rock-salt rubidium iodide [Fm3̄m] by r²SCAN+rVV10 → mean force-constant self-term for Rb 26 N/m, mean force-constant self-term for I 26 N/m
BLi₂NO [Pmmn] by DFT-r2SCAN → modulus of rigidity (G) 55 GPa, E-modulus 137 GPa
AlPdSc₄ [F4̄3m] by DFT-r2SCAN → magnetic moment per atom 0.1 μ_B/atom
BaAgBiS3 [P21/m] by r²SCAN+rVV10 → energy above the ground-state hull 22 meV atom⁻¹, cohesive energy Ec 3.92 eV per atom, mass per unit volume 5.89 g/cm³, formation enthalpy with spin-orbit coupling -0.999 eV per atom
Cd₂EuP₂ [P3̄m1] by LAK → m_spin(Eu) 6.88 μ_B
AsCaPt₃ [P4/nmm] by DFT-r2SCAN → DOS(EF) (with SOC) 0.55 per eV per atom
W₅₁Hf₃₉Ni₁₀ glass by DFT-r2SCAN (remark: a learned potential made the glass; some cells are partly ordered) → harmonic heat capacity at 500 K 0.145 J/g·K, harmonic heat capacity at 600 K 0.146 J/g·K
(111) pyrite-type palladium diantimonide surface, terminated by 3 Sb over Sb by DFT-r2SCAN → displacement of surface antimony atoms away from the middle of the slab -0.34 Å
rhombohedral C3S [R3m] by r²SCAN+rVV10 → magnetic moment per atom 0.0 μ_B/atom
BaMgPtZn₂ [Imm2] by DFT-r2SCAN → occupation n_5p per Ba atom 6.0, occupied Ba 5p band center relative to the Fermi level -13.57 eV, occupation n_5d per Pt atom 9.5, occupied Pt 5d band center relative to the Fermi level -3.08 eV, occupation n_3d per Zn atom 10, occupied Zn 3d band center relative to the Fermi level -7.38 eV
BMgO₄V [Cmcm] by DFT-HSE06 → maximum absolute site-projected moment within V spheres 1.50 μ_B
CaO₄Ta [P1̄] by G0W0@r²SCAN → calculated electronic energy gap Eg in the G0W0 approximation 6.12 eV
K3FeO2 [P41212] by r²SCAN shifted to the HSE06 gap → no(589 nm) 2.04, c-axis refractive index at 589 nm 2.10
MgZn3Se4 [P-43m], Mg vacancy, in the growth that favours it most by r²SCAN with HSE06 band edges (remark: further charges may be stable) → charge-state +4 formation energy (EF at the VB maximum) 1.80 eV, charge-state +3 formation energy (EF at the VB maximum) 1.22 eV, charge-state +2 formation energy (EF at the VB maximum) 1.21 eV, charge-state 0 formation energy (EF at the VB maximum) 2.25 eV, charge-state -1 formation energy (EF at the VB maximum) 2.67 eV, charge-state -2 formation energy (EF at the VB maximum) 3.94 eV
Sr6Si2NBr [Fm-3m] by r²SCAN+rVV10 → heat of formation -0.7 eV per atom
CoRuTaZn [F4̄3m] by DFT-PBEsol → elastic Debye temperature θD 396.2 K